Simulation summary

| crystal | space group | method | remark | energy relative to the composition-weighted average of LiCl and LiI in their Fm3̄m forms [meV atom⁻¹] |
|---|---|---|---|---|
| Li4ICl3 | Pm-3m | rev-vdW-DF2 | doubtful: it includes the strain energy of another functional's geometry | 74.06 |